a-O-La (40 at.% La, balance O), C_O defect | HSE06 (remark: this method failed its lab check; a learned potential made the glass) | standard deviation of the (+2/+1) charge transition level above the VBM across sites: 0.06 eV | standard deviation of the (+1/0) charge transition level above the VBM across sites: 0.15 eV | standard deviation of the (-1/-2) charge transition level above the VBM across sites: 0.15 eV | standard deviation of the (+1/-1) charge transition level above the VBM across sites: 0.21 eV | standard deviation of the (0/-2) charge transition level above the VBM across sites: 0.24 eV | standard deviation of the (+1/-2) charge transition level above the VBM across sites: 0.17 eV
a-Al-N (50 at.% N, balance Al), K_i defect | HSE06 (remark: this method failed its lab check in oxides; a learned potential made the glass; the carrier often lies away from the defect) | standard deviation of the (+1/0) charge transition level above the VBM across sites: 0.32 eV
a-O-Hf-Si-N (18.2 at.% Hf, 18.2 at.% Si and 18.2 at.% N, balance O), F_N defect | HSE06 (remark: this method failed its lab check in oxides; a learned potential made the glass) | standard deviation of the (+2/+1) charge transition level above the VBM across sites: 0.38 eV | standard deviation of the (+1/0) charge transition level above the VBM across sites: 0.88 eV | standard deviation of the (0/-1) charge transition level above the VBM across sites: 0.25 eV | standard deviation of the (+2/0) charge transition level above the VBM across sites: 0.59 eV | standard deviation of the (+1/-1) charge transition level above the VBM across sites: 0.46 eV